Computed values

When Pd8Ge2Si (C2/m) is calculated with r²SCAN, the average net Bader charge per Pd atom is -0.24 e, the average net Bader charge per Ge atom is 0.50 e and the average net Bader charge per Si atom is 0.93 e. When KTlAgCl3 (P21/m) is calculated with r²SCAN+rVV10, the average net Bader charge per K atom is 0.85 e, the average net Bader charge per Tl atom is 0.73 e, the average net Bader charge per Ag atom is 0.52 e and the average net Bader charge per Cl atom is -0.70 e. When ordered Na0.5Li1.5ThSe3 (C2/m) is calculated with r²SCAN, the average net Bader charge per Na atom is 0.85 e, the average net Bader charge per Li atom is 0.91 e, the average net Bader charge per Th atom is 2.22 e and the average net Bader charge per Se atom is -1.34 e. We ran r²SCAN+rVV10 on AsIF3 (Pc) and found that its average net Bader charge per As atom is 2.06 e, its average net Bader charge per I atom is 0.04 e and its average net Bader charge per F atom is -0.70 e.